When Hf3ScTe8 (R-3m) is calculated with r²SCAN+rVV10, the 400–700 nm absorption cross section per volume of a sphere in water in the small-particle limit is 21 μm²/μm³ and the 700–1350 nm absorption cross section per volume of a sphere in water in the small-particle limit is 3.0 μm²/μm³. We ran r2SCAN meta-GGA on Zn2IrNi (P4/mmm) and found that its 400–700 nm absorption cross section per volume of a sphere in water in the small-particle limit is 18 μm²/μm³ and its 700–1350 nm absorption cross section per volume of a sphere in water in the small-particle limit is 5.4 μm²/μm³. When Zn11Co2 (I-43m) is calculated with r2SCAN meta-GGA, the 400–700 nm absorption cross section per volume of a sphere in water in the small-particle limit is 8.4 μm²/μm³ and the 700–1350 nm absorption cross section per volume of a sphere in water in the small-particle limit is 2.9 μm²/μm³. When Cu2La2Si (Cmmm) is calculated with r2SCAN meta-GGA, the 400–700 nm absorption cross section per volume of a sphere in water in the small-particle limit is 17 μm²/μm³ and the 700–1350 nm absorption cross section per volume of a sphere in water in the small-particle limit is 5.6 μm²/μm³. We ran r2SCAN meta-GGA on Hf4NS5 (C2/m) and found that its 400–700 nm absorption cross section per volume of a sphere in water in the small-particle limit is 17 μm²/μm³ and its 700–1350 nm absorption cross section per volume of a sphere in water in the small-particle limit is 6.2 μm²/μm³. We ran r2SCAN meta-GGA on Mg12RhIn3 (P4/mmm) and found that its 400–700 nm absorption cross section per volume of a sphere in water in the small-particle limit is 10 μm²/μm³ and its 700–1350 nm absorption cross section per volume of a sphere in water in the small-particle limit is 2.2 μm²/μm³. When Pd5GaTe (P4/mmm) is calculated with r2SCAN meta-GGA, the 400–700 nm absorption cross section per volume of a sphere in water in the small-particle limit is 17 μm²/μm³ and the 700–1350 nm absorption cross section per volume of a sphere in water in the small-particle limit is 3.4 μm²/μm³. When Sc3S4 (I4/mmm) is calculated with r2SCAN meta-GGA, the 400–700 nm absorption cross section per volume of a sphere in water in the small-particle limit is 6.8 μm²/μm³ and the 700–1350 nm absorption cross section per volume of a sphere in water in the small-particle limit is 18 μm²/μm³. When Co4ScBaP4 (P4/mmm) is calculated with r2SCAN meta-GGA, the 400–700 nm absorption cross section per volume of a sphere in water in the small-particle limit is 20 μm²/μm³ and the 700–1350 nm absorption cross section per volume of a sphere in water in the small-particle limit is 8.1 μm²/μm³. When ZnPd3Ca3 (Cmcm) is calculated with r2SCAN meta-GGA, the 400–700 nm absorption cross section per volume of a sphere in water in the small-particle limit is 33 μm²/μm³ and the 700–1350 nm absorption cross section per volume of a sphere in water in the small-particle limit is 5.7 μm²/μm³. When CoFe4Ge2 (R-3m) is calculated with r2SCAN meta-GGA, the 400–700 nm absorption cross section per volume of a sphere in water in the small-particle limit is 16 μm²/μm³ and the 700–1350 nm absorption cross section per volume of a sphere in water in the small-particle limit is 6.0 μm²/μm³. When GaCuSr (P-62m) is calculated with r2SCAN meta-GGA, the 400–700 nm absorption cross section per volume of a sphere in water in the small-particle limit is 23 μm²/μm³ and the 700–1350 nm absorption cross section per volume of a sphere in water in the small-particle limit is 6.5 μm²/μm³. When Nd2Re3Si5 (P4/mnc) is calculated with r2SCAN meta-GGA, the 400–700 nm absorption cross section per volume of a sphere in water in the small-particle limit is 11 μm²/μm³ and the 700–1350 nm absorption cross section per volume of a sphere in water in the small-particle limit is 5.1 μm²/μm³. When Sn5GaMg6 (P2/m) is calculated with r2SCAN meta-GGA, the 400–700 nm absorption cross section per volume of a sphere in water in the small-particle limit is 9.7 μm²/μm³ and the 700–1350 nm absorption cross section per volume of a sphere in water in the small-particle limit is 3.3 μm²/μm³. When Sb4PTe7 (P-3m1) is calculated with r²SCAN+rVV10, the 400–700 nm absorption cross section per volume of a sphere in water in the small-particle limit is 6.8 μm²/μm³ and the 700–1350 nm absorption cross section per volume of a sphere in water in the small-particle limit is 1.7 μm²/μm³. When HfAuZn (P63/mmc) is calculated with r2SCAN meta-GGA, the 400–700 nm absorption cross section per volume of a sphere in water in the small-particle limit is 15 μm²/μm³ and the 700–1350 nm absorption cross section per volume of a sphere in water in the small-particle limit is 7.4 μm²/μm³. When Ni7La3Si4 (C2/m) is calculated with r2SCAN meta-GGA, the 400–700 nm absorption cross section per volume of a sphere in water in the small-particle limit is 19 μm²/μm³ and the 700–1350 nm absorption cross section per volume of a sphere in water in the small-particle limit is 5.2 μm²/μm³. We ran r2SCAN meta-GGA on RuVTa2 (P4/mmm) and found that its 400–700 nm absorption cross section per volume of a sphere in water in the small-particle limit is 10 μm²/μm³ and its 700–1350 nm absorption cross section per volume of a sphere in water in the small-particle limit is 4.0 μm²/μm³. When Sc2Mn3RhSi4 (P-4m2) is calculated with r2SCAN meta-GGA, the 400–700 nm absorption cross section per volume of a sphere in water in the small-particle limit is 15 μm²/μm³ and the 700–1350 nm absorption cross section per volume of a sphere in water in the small-particle limit is 4.8 μm²/μm³. When La4Pt3Si (Pmm2) is calculated with r2SCAN meta-GGA, the 400–700 nm absorption cross section per volume of a sphere in water in the small-particle limit is 17 μm²/μm³ and the 700–1350 nm absorption cross section per volume of a sphere in water in the small-particle limit is 6.2 μm²/μm³. We ran r2SCAN meta-GGA on HfLa3P4 (Cmmm) and found that its 400–700 nm absorption cross section per volume of a sphere in water in the small-particle limit is 11 μm²/μm³ and its 700–1350 nm absorption cross section per volume of a sphere in water in the small-particle limit is 5.8 μm²/μm³. We ran r2SCAN meta-GGA on Ga3Mg6La2 (P-62m) and found that its 400–700 nm absorption cross section per volume of a sphere in water in the small-particle limit is 16 μm²/μm³ and its 700–1350 nm absorption cross section per volume of a sphere in water in the small-particle limit is 5.1 μm²/μm³. We ran r2SCAN meta-GGA on Ga2Rh3Mg2 (C2/m) and found that its 400–700 nm absorption cross section per volume of a sphere in water in the small-particle limit is 21 μm²/μm³ and its 700–1350 nm absorption cross section per volume of a sphere in water in the small-particle limit is 6.4 μm²/μm³. When Rh5Ir6Zn (Immm) is calculated with r2SCAN meta-GGA, the 400–700 nm absorption cross section per volume of a sphere in water in the small-particle limit is 7.1 μm²/μm³ and the 700–1350 nm absorption cross section per volume of a sphere in water in the small-particle limit is 1.5 μm²/μm³.